First-principles data

| compound | symmetry | case | method | calculated bandgap energy [eV] | experimental value |
|---|---|---|---|---|---|
| Ca10VO4(PO4)5F2 | Pm | - | HSE06 | 5.63 | - |
| defect chalcopyrite zinc gallium selenide | - | - | HSE06 | 2.52 | band gap = 2.2 eV (defect chalcopyrite, 298 K, approximate) |
| C30H18N10PtS6 | P-1 | - | r²SCAN+rVV10 | 1.68 | - |
| MoFe₁₄Si | Cmmm, #65 | - | r²SCAN | 0.00 | - |
| GeI3 | R-3 | - | GW (G₀W₀@r²SCAN) | 3.91 | - |
| CoCuAl | I4mm | +1.5% uniaxial strain along [100] | HSE06 | 0.00 | - |
| Rb₂AuH₅ | I4mm, #107 | - | PBEsol+SOC | 1.68 | - |
| Tl₂HgUBr₆ | P1, #1 | - | HSE06 | 2.77 | - |
| GeSi₄C₄Sn | I4̄, #82 | uniaxial strain ε = -0.75% along [001] | HSE06 | 1.70 | - |
| Li₆SnI₈ | Fm3̄m, #225 | - | HSE06 | 3.08 | - |
| CsAuHgS₂ | Cmme, #67 | - | evGW@r²SCAN | 3.01 | - |
| BaCoTe₂O₈(100) surface | C2/m, #12 | 4.2 Å thick film | HISS | 2.65 | - |